DFT results

## CuAl2P4O14 (P21/c)
DFT-r2SCAN results
computed bandgap: 1.96 eV

## SrRuAlO6 (strontium ruthenium aluminum oxide) (P312)
mBEEF results
highest spin magnetic moment among all atomic sites: 0.681 Bohr magnetons

## Sr-Pt-Zn-Cd compound SrPt2ZnCd (I-4m2)
PBEsol+SOC results
D(E) averaged from about 0.2 eV below to about 0.2 eV above E_F: 0.409 states/eV per atom

## Mn2O5P (Pnma)
r2SCAN+U results
magnetic moment: 1.12 Bohr magnetons per atom

## Sr3InP3 (strontium indium phosphide) (Pnma), (1 0 0) slab, terminated by P over Sr
r2SCAN+rVV10 results
computed band gap energy at the crystal face: 1.06 eV

## Ba-Sr-Ag-Sn compound BaSrAgSn (F-43m)
DFT-r2SCAN results
mean net atomic charge of Ba from Bader analysis: 1.15 e
mean net atomic charge of Sr from Bader analysis: 1.35 e
mean net atomic charge of Ag from Bader analysis: -0.84 e
mean net atomic charge of Sn from Bader analysis: -1.66 e

## LaCoRh2B (P4/mmm)
DFT-r2SCAN results
plasma frequency: 3.52 eV
rms electron group velocity at E_F: 5.04 ×10⁵ m/s
product of resistivity and mean free path: 22.2 ×10⁻¹⁶ Ω m²
minimum unscreened plasma frequency: 3.42 eV
largest principal value of ω_p: 3.71 eV
ρλ product along the best axis: 16.4 ×10⁻¹⁶ Ω m²

## MoPd14Cu (P4/mmm)
DFT-r2SCAN results
minimum Mo–Pd interatomic distance: 2.69 Å
minimum Pd–Cu interatomic distance: 2.70 Å
distance between nearest palladium atoms: 2.70 Å

## Hf3ZrO8 (hafnium zirconium oxide) (P1), vacant hafnium site (Va_Hf), 1a position (0, 0.5, 0.44), optimal growth conditions for forming this defect
r2SCAN with HSE06 band edges results
defect formation energy at the valence band maximum (q = +1): 5.67 eV
defect formation energy at the valence band maximum (q = 0): 6.96 eV
defect formation energy at the valence band maximum (q = -1): 8.33 eV
defect formation energy at the valence band maximum (q = -2): 9.98 eV
defect formation energy at the valence band maximum (q = -4): 13.49 eV

## Ca2ZrTiSi2O10 (P-1), interstitial H
DFT-HSE06 results
remark: further charges may be stable
transition level ε(0/+) measured from the VBM: 3.94 eV
transition level ε(0/+) measured down from the CBM: 1.07 eV

## SrRhB (strontium rhodium boride) (P4/nmm)
r2SCAN+rVV10 results
computed monolayer band gap: 0.00 eV

## TiAu2Ga (P63/mmc)
DFT-PBEsol results
elastic constant C33: 238.7 GPa
elastic constant C44: 39.53 GPa
Poisson's ratio from the Hill-averaged bulk and shear moduli: 0.369
aggregate compressional wave velocity V_P: 4.077 km/s
transverse elastic wave velocity in the polycrystal: 1.854 km/s
Debye temperature from elastic constants: 241.7 K

## Sc6GeS4 (Cmcm)
DFT-r2SCAN results
C55: 51.3 GPa
C66: 80.9 GPa

## TaOF2 (P4/mmm)
DFT-HSE06 results
remark: doubtful: it includes the strain energy of another functional's geometry
heat of formation: -2.81 eV/atom

## Ge2MgSSe2 (P-3m1)
PET-MAD-S 1.6 (machine-learned potential) results
lowest q = 0 optical phonon frequency ν_opt (minus sign if imaginary): -67.95 cm-1

## Sc-Co-Fe compound Sc5Co4Fe (P4/mmm)
PBEsol+DMFT results
highest long-lived on-site d-electron moment in the paramagnetic (PM) phase: 1.742 Bohr magnetons
largest unscreened (instantaneous) d-shell local moment: 2.261 Bohr magnetons
mass enhancement m*/m: 2.727

## Ni0.5Mn0.5TiO3 (R-3), random alloy
r2SCAN+U results
ΔE_mix: 6.4 meV/atom
symmetric Margules parameter W: 0.128 eV per shared site
net spin moment m_s: 0.00 Bohr magnetons per atom
ρ: 4.82 g cm⁻³
excess volume relative to Vegard's law: 0.0 %

## La-Pd-Au-Ga compound La2Pd3AuGa4 (P-4m2)
DFT-r2SCAN results
5d-projected electron count per Au site in the occupied bands: 9.5
occupied Au 5d band center relative to the Fermi level: -5.14 eV
4s-projected electron count per Ga site in the occupied bands: 1.2
occupied Ga 4s band center relative to the Fermi level: -6.51 eV
4p-projected electron count per Ga site in the occupied bands: 2.1
occupied Ga 4p band center relative to the Fermi level: -2.68 eV

## Mg-Sc-Sn compound MgSc2Sn (P4/mmm), neutral vacant tin site (Va_Sn), calculated in a cell of 32 atoms
HSE12s results
D(E) averaged from about 0.4 eV below to about 0.4 eV above E_F: 0.859 states/eV per atom

## Ag3CoF6 (silver cobalt fluoride) (Immm)
r2SCAN+U results
energy above the convex hull: 92 meV/atom
ρ: 5.89 g cm⁻³

## GST124 (Pbam)
HSE06 + spin-orbit coupling results
S_c (undoped, 300 K): 139 μV K⁻¹
S_c (undoped, 600 K): 33 μV K⁻¹
S_c (undoped, 900 K): -21 μV K⁻¹

## Ti4Sb (Imma)
DFT-r2SCAN results
Θ_CW: 47 K

## TlBO2 (R-3)
a fit to the RPA's screening (on r2SCAN's bands) results
inverse range of the dielectric screening: 1.26 Å⁻¹

## Ru2B3 (ruthenium boride) (P63/mmc)
PBEsol+DMFT results
highest long-lived on-site d-electron moment in the paramagnetic (PM) phase: 0.040 Bohr magnetons
largest unscreened (instantaneous) d-shell local moment: 1.512 Bohr magnetons
mass enhancement m*/m: 1.115